Computed values

* Ni<sub>5</sub>Cu<sub>2</sub>Zn<sub>5</sub> (C2/m): r2SCAN absorptive part of the interband relative permittivity at 3 eV 11, absorptive part of the interband relative permittivity at 5 eV 6.8
* Pd<sub>3</sub>CrS<sub>4</sub> (P-43m): r2SCAN bulk elastic modulus 54 GPa